r2SCAN predicts that NiAu$_2$Ga$_2$ intermetallic (P2$_1$/m) has a plasma frequency of 5.31 eV, a r.m.s. Fermi speed of 7.09 ×10⁵ m/s, an electrical resistivity times electron MFP of 13.0 ×10⁻¹⁶ Ω m², a lowest Drude plasma frequency of 4.13 eV, a plasma frequency along the direction where it is highest of 6.26 eV and a ρλ product along the best axis of 9.81 ×10⁻¹⁶ Ω m².

r2SCAN gives V2Cr2Mn (Cmcm) a plasma frequency of 3.67 eV, a r.m.s. Fermi speed of 3.64 ×10⁵ m/s, an electrical resistivity times electron MFP of 14.7 ×10⁻¹⁶ Ω m², a lowest Drude plasma frequency of 1.83 eV, a plasma frequency along the direction where it is highest of 4.68 eV and a ρλ product along the best axis of 9.02 ×10⁻¹⁶ Ω m².

r2SCAN gives Sr$_3$Nb$_2$O$_7$ (strontium niobium oxide) (I4/mmm) a plasma frequency of 3.48 eV, a r.m.s. Fermi speed of 5.55 ×10⁵ m/s, an electrical resistivity times electron MFP of 23.1 ×10⁻¹⁶ Ω m², a lowest Drude plasma frequency of 0.76 eV, a plasma frequency along the direction where it is highest of 4.23 eV and a ρλ product along the best axis of 15.7 ×10⁻¹⁶ Ω m².

r2SCAN gives Ca5LaMg6 (Immm) a plasma frequency of 3.21 eV, a r.m.s. Fermi speed of 3.75 ×10⁵ m/s, an electrical resistivity times electron MFP of 19.8 ×10⁻¹⁶ Ω m², a lowest Drude plasma frequency of 3.17 eV, a plasma frequency along the direction where it is highest of 3.24 eV and a ρλ product along the best axis of 18.4 ×10⁻¹⁶ Ω m².

r2SCAN gives IrNiY$_2$B$_2$N$_2$ (P$\bar{4}$m2) a plasma frequency of 4.35 eV, a r.m.s. Fermi speed of 5.18 ×10⁵ m/s, an electrical resistivity times electron MFP of 14.5 ×10⁻¹⁶ Ω m², a lowest Drude plasma frequency of 4.08 eV, a plasma frequency along the direction where it is highest of 4.83 eV and a ρλ product along the best axis of 13.2 ×10⁻¹⁶ Ω m².

r2SCAN predicts that MoCrRuPt (Pmmm) has a plasma frequency of 5.86 eV, a r.m.s. Fermi speed of 5.11 ×10⁵ m/s, an electrical resistivity times electron MFP of 8.17 ×10⁻¹⁶ Ω m², a lowest Drude plasma frequency of 5.49 eV, a plasma frequency along the direction where it is highest of 6.27 eV and a ρλ product along the best axis of 7.60 ×10⁻¹⁶ Ω m².

r2SCAN gives Sc4Ga3Sn (Pmm2) a plasma frequency of 3.09 eV, a r.m.s. Fermi speed of 3.08 ×10⁵ m/s, an electrical resistivity times electron MFP of 16.9 ×10⁻¹⁶ Ω m², a lowest Drude plasma frequency of 2.58 eV, a plasma frequency along the direction where it is highest of 3.89 eV and a ρλ product along the best axis of 10.4 ×10⁻¹⁶ Ω m².

r2SCAN gives Pt$_2$PdIn intermetallic (P4/mmm) a plasma frequency of 4.83 eV, a r.m.s. Fermi speed of 4.08 ×10⁵ m/s, an electrical resistivity times electron MFP of 9.75 ×10⁻¹⁶ Ω m², a lowest Drude plasma frequency of 4.49 eV, a plasma frequency along the direction where it is highest of 4.99 eV and a ρλ product along the best axis of 9.39 ×10⁻¹⁶ Ω m².

r2SCAN predicts that Ti$_4$NiPd intermetallic (P4/mmm) has a plasma frequency of 4.08 eV, a r.m.s. Fermi speed of 3.98 ×10⁵ m/s, an electrical resistivity times electron MFP of 12.0 ×10⁻¹⁶ Ω m², a lowest Drude plasma frequency of 3.17 eV, a plasma frequency along the direction where it is highest of 4.47 eV and a ρλ product along the best axis of 10.1 ×10⁻¹⁶ Ω m².

r2SCAN gives Ba$_2$MgCu$_3$As$_4$ (barium magnesium copper arsenide) (P$\bar{4}$m2) a plasma frequency of 4.01 eV, a r.m.s. Fermi speed of 9.11 ×10⁵ m/s, an electrical resistivity times electron MFP of 30.4 ×10⁻¹⁶ Ω m², a lowest Drude plasma frequency of 0.81 eV, a plasma frequency along the direction where it is highest of 4.88 eV and a ρλ product along the best axis of 21.0 ×10⁻¹⁶ Ω m².

r2SCAN gives Ca$_2$Au$_6$Sn intermetallic (P$\bar{3}$m1) a plasma frequency of 5.08 eV, a r.m.s. Fermi speed of 8.46 ×10⁵ m/s, an electrical resistivity times electron MFP of 16.9 ×10⁻¹⁶ Ω m², a lowest Drude plasma frequency of 3.87 eV, a plasma frequency along the direction where it is highest of 5.58 eV and a ρλ product along the best axis of 14.4 ×10⁻¹⁶ Ω m².

r2SCAN predicts that ordered V$_2$In$_{0.5}$Al$_{0.5}$N (P$\bar{6}$m2) has a plasma frequency of 2.52 eV, a r.m.s. Fermi speed of 2.41 ×10⁵ m/s, an electrical resistivity times electron MFP of 20.3 ×10⁻¹⁶ Ω m², a lowest Drude plasma frequency of 1.14 eV, a plasma frequency along the direction where it is highest of 2.98 eV and a ρλ product along the best axis of 15.2 ×10⁻¹⁶ Ω m².